Computed values

## CsErO(OH)2 [Cmc21]
DFT-r2SCAN results
volume of the conventional unit cell (28 atoms): 408.0 Å³

## PbGeO4 [Pmn21]
AM05 results
volume of the conventional unit cell: 145.1 Å³
number of formula units Z: 2